First-principles data

We ran r2SCAN+rVV10 on Br2CY2 (space group R-3m) and found that its conventional cell volume (hexagonal axes) is 354.2 Å³ and its number of formula units Z is 3. We ran PBEsol on Mg2Cd4Se3Te3 (space group P3m1) and found that its conventional cell volume (Z = 1) is 368.4 Å³.